First-principles data

Sc5Pd4Sn (space group P4/mmm) / DFT (r2SCAN) / volume of the conventional unit cell (10 atoms): 188.4 Å³
Ge3Si7 (space group Cm, no. 8) / SevenNet-l3i5 (machine-learned potential) / cell volume V: 426.7 Å³ / number of formula units Z: 2
TaTiNb4Si4 (space group P4/m, no. 83) / hybrid DFT (HSE06) / unit-cell volume (Z = 1): 154.9 Å³
Na2Pd3O4 (space group Immm, no. 71) / BLYP / conventional cell volume (18 atoms): 238.4 Å³
TlSbI4 (space group P21) / HSE06+D3 / unit cell volume (12 atoms): 483.4 Å³
Cu (space group Im-3m, no. 229) / DFT (PBEsol) / unit cell volume (2 atoms): 22.67 Å³
YAgO2 (space group R-3m, no. 166) / DFT (r2SCAN) / cell volume (hexagonal axes): 197.9 Å³ / number of atoms in the cell: 12
LaRhIn (space group P-62m, no. 189) / DFT (PBEsol) / cell volume: 202.0 Å³ / number of formula units Z: 3 / volume per atom: 22.45 Å³